{"formula": "monoclinic Ba2 Ca4 Mg3 Sr3", "sg": "C2/m, No. 12", "xc": "r2SCAN meta-GGA", "average distance from Ba to its 13 nearest neighbors [Å]": 4.015, "average distance from Ca to its 13 nearest neighbors [Å]": 3.973}